Calculated properties

a photodiode's simulation (drift-diffusion, with HSE06's gap and AMSET on r²SCAN's bands) run on tetragonal InBe2CuSe4 (space group I-42m), wavelength: 429, thickness: 400, diameter: 20, bias: 0.8, gap: HSE06, bands: semilocal finished: photodiode 3 dB bandwidth = 36.09 GHz, quantum efficiency η at λ = 429 nm = 95 %, product of 3 dB bandwidth and QE = 34.37 GHz, saturation current density J_sat = 8226.9 A/cm²
a photodiode's simulation (drift-diffusion, with HSE06's gap and AMSET on r²SCAN's bands) run on rhombohedral LaInB2O6 (space group R-3), wavelength: 193, thickness: 1200, diameter: 40, bias: 3, gap: HSE06, bands: semilocal finished: photodiode 3 dB bandwidth = 0.54 GHz, quantum efficiency η at λ = 193 nm = 6 %, product of 3 dB bandwidth and QE = 0.03 GHz, saturation current density J_sat = 355.5 A/cm²
a photodiode's simulation (drift-diffusion, with HSE06's gap and AMSET on r²SCAN's bands) run on monoclinic Al2SrO4 (space group C2) (remark: for evenly absorbed light, since the calculation absorbs none) finished: photodiode 3 dB bandwidth = 0.11 GHz, saturation current density J_sat = 48.9 A/cm²
a photodiode's simulation (drift-diffusion from r²SCAN and HSE06, with an input set by hand) run on monoclinic Cd2Ge2AsP3 (space group C2), wavelength: 670, thickness: 2000, diameter: 20, bias: 3, gap: HSE06, bands: semilocal, shift: 0.24 (remark: with an input set by hand) finished: photodiode 3 dB bandwidth = 32.65 GHz, quantum efficiency η at λ = 670 nm = 95 %, product of 3 dB bandwidth and QE = 31.05 GHz, saturation current density J_sat = 5847.0 A/cm²